{"compound": "TiFe2Ba3O8", "space_group": "Ama2, No. 40", "method": "r2SCAN+U", "11 component of the elastic stiffness tensor in Voigt notation [GPa]": 200, "12 component of the elastic stiffness tensor in Voigt notation [GPa]": 45.6, "13 component of the elastic stiffness tensor in Voigt notation [GPa]": 54.7, "22 component of the elastic stiffness tensor in Voigt notation [GPa]": 228, "23 component of the elastic stiffness tensor in Voigt notation [GPa]": 75.7, "33 component of the elastic stiffness tensor in Voigt notation [GPa]": 207}
{"compound": "TiZrSbAs", "space_group": "P-6m2, No. 187", "method": "DFT-r2SCAN", "11 component of the elastic stiffness tensor in Voigt notation [GPa]": 170, "12 component of the elastic stiffness tensor in Voigt notation [GPa]": 73.0, "13 component of the elastic stiffness tensor in Voigt notation [GPa]": 86.7, "33 component of the elastic stiffness tensor in Voigt notation [GPa]": 182, "44 component of the elastic stiffness tensor in Voigt notation [GPa]": 106}
{"compound": "H2BOF3", "space_group": "P21/c", "method": "r2SCAN+rVV10", "11 component of the elastic stiffness tensor in Voigt notation [GPa]": 24.8, "12 component of the elastic stiffness tensor in Voigt notation [GPa]": 8.5, "13 component of the elastic stiffness tensor in Voigt notation [GPa]": 18.0, "22 component of the elastic stiffness tensor in Voigt notation [GPa]": 34.6, "23 component of the elastic stiffness tensor in Voigt notation [GPa]": 5.8, "33 component of the elastic stiffness tensor in Voigt notation [GPa]": 29.5}
{"compound": "C18H18N2", "space_group": "P-1", "method": "r2SCAN+rVV10", "11 component of the elastic stiffness tensor in Voigt notation [GPa]": 16.8, "12 component of the elastic stiffness tensor in Voigt notation [GPa]": 12.5, "13 component of the elastic stiffness tensor in Voigt notation [GPa]": 11.0, "22 component of the elastic stiffness tensor in Voigt notation [GPa]": 18.4, "23 component of the elastic stiffness tensor in Voigt notation [GPa]": 8.7, "33 component of the elastic stiffness tensor in Voigt notation [GPa]": 16.4}
{"compound": "Cu4CaBa2O8", "space_group": "Cmmm, No. 65", "method": "DFT-r2SCAN", "11 component of the elastic stiffness tensor in Voigt notation [GPa]": 277, "12 component of the elastic stiffness tensor in Voigt notation [GPa]": 84.1, "13 component of the elastic stiffness tensor in Voigt notation [GPa]": 101, "22 component of the elastic stiffness tensor in Voigt notation [GPa]": 120, "23 component of the elastic stiffness tensor in Voigt notation [GPa]": 59.4, "33 component of the elastic stiffness tensor in Voigt notation [GPa]": 174}
{"compound": "GaAsO4", "space_group": "C222_1, No. 20", "method": "DFT-r2SCAN", "11 component of the elastic stiffness tensor in Voigt notation [GPa]": 31.0, "12 component of the elastic stiffness tensor in Voigt notation [GPa]": 13.7, "13 component of the elastic stiffness tensor in Voigt notation [GPa]": 8.6, "22 component of the elastic stiffness tensor in Voigt notation [GPa]": 33.2, "23 component of the elastic stiffness tensor in Voigt notation [GPa]": 10.6, "33 component of the elastic stiffness tensor in Voigt notation [GPa]": 37.6}
{"compound": "Ga2Cu2Te3S", "space_group": "C2, No. 5", "method": "r2SCAN+rVV10", "44 component of the elastic stiffness tensor in Voigt notation [GPa]": 39.8, "55 component of the elastic stiffness tensor in Voigt notation [GPa]": 27.5, "66 component of the elastic stiffness tensor in Voigt notation [GPa]": 42.8, "15 component of the elastic stiffness tensor in Voigt notation [GPa]": -10.8, "25 component of the elastic stiffness tensor in Voigt notation [GPa]": 0.9, "35 component of the elastic stiffness tensor in Voigt notation [GPa]": 10.1}
{"compound": "Ga4Y2La", "space_group": "Immm, No. 71", "method": "DFT-r2SCAN", "11 component of the elastic stiffness tensor in Voigt notation [GPa]": 151, "12 component of the elastic stiffness tensor in Voigt notation [GPa]": 42.2, "13 component of the elastic stiffness tensor in Voigt notation [GPa]": 31.4, "22 component of the elastic stiffness tensor in Voigt notation [GPa]": 120, "23 component of the elastic stiffness tensor in Voigt notation [GPa]": 38.5, "33 component of the elastic stiffness tensor in Voigt notation [GPa]": 160}
{"compound": "Ga4Ru2La3", "space_group": "C2/m, No. 12", "method": "DFT-r2SCAN", "46 component of the elastic stiffness tensor in Voigt notation [GPa]": 17.6}
{"compound": "PtPrSb", "space_group": "P6_3mc, No. 186", "method": "DFT-r2SCAN", "11 component of the elastic stiffness tensor in Voigt notation [GPa]": 182, "12 component of the elastic stiffness tensor in Voigt notation [GPa]": 112, "13 component of the elastic stiffness tensor in Voigt notation [GPa]": 61.0, "33 component of the elastic stiffness tensor in Voigt notation [GPa]": 101, "44 component of the elastic stiffness tensor in Voigt notation [GPa]": 43.3}
{"compound": "RhNiSr2O6", "space_group": "P2_1/c, No. 14", "method": "r2SCAN+U", "11 component of the elastic stiffness tensor in Voigt notation [GPa]": 222, "12 component of the elastic stiffness tensor in Voigt notation [GPa]": 98.8, "13 component of the elastic stiffness tensor in Voigt notation [GPa]": 128, "22 component of the elastic stiffness tensor in Voigt notation [GPa]": 227, "23 component of the elastic stiffness tensor in Voigt notation [GPa]": 99.6, "33 component of the elastic stiffness tensor in Voigt notation [GPa]": 219}
{"compound": "Cu2HgSnTe3Se", "space_group": "Cm", "method": "r2SCAN+rVV10", "44 component of the elastic stiffness tensor in Voigt notation [GPa]": 28.5, "55 component of the elastic stiffness tensor in Voigt notation [GPa]": 27.6, "66 component of the elastic stiffness tensor in Voigt notation [GPa]": 12.6, "15 component of the elastic stiffness tensor in Voigt notation [GPa]": -1.0, "25 component of the elastic stiffness tensor in Voigt notation [GPa]": -0.1, "35 component of the elastic stiffness tensor in Voigt notation [GPa]": -0.8}
{"compound": "La5SrN6", "space_group": "C2/m, No. 12", "method": "DFT-r2SCAN", "11 component of the elastic stiffness tensor in Voigt notation [GPa]": 185, "12 component of the elastic stiffness tensor in Voigt notation [GPa]": 83.0, "13 component of the elastic stiffness tensor in Voigt notation [GPa]": 66.4, "22 component of the elastic stiffness tensor in Voigt notation [GPa]": 192, "23 component of the elastic stiffness tensor in Voigt notation [GPa]": 66.5, "33 component of the elastic stiffness tensor in Voigt notation [GPa]": 208}
{"compound": "In2Sr3Si4", "space_group": "C2/m, No. 12", "method": "DFT-r2SCAN", "46 component of the elastic stiffness tensor in Voigt notation [GPa]": 0.7}
{"compound": "Na2BaMgP2O8", "space_group": "P-3, No. 147", "method": "DFT-r2SCAN", "15 component of the elastic stiffness tensor in Voigt notation [GPa]": -2.2}
{"compound": "CaTeO4", "space_group": "P2/c, No. 13", "method": "DFT-r2SCAN", "44 component of the elastic stiffness tensor in Voigt notation [GPa]": 55.7, "55 component of the elastic stiffness tensor in Voigt notation [GPa]": 66.2, "66 component of the elastic stiffness tensor in Voigt notation [GPa]": 58.2, "15 component of the elastic stiffness tensor in Voigt notation [GPa]": 6.8, "25 component of the elastic stiffness tensor in Voigt notation [GPa]": -27.6, "35 component of the elastic stiffness tensor in Voigt notation [GPa]": 33.9}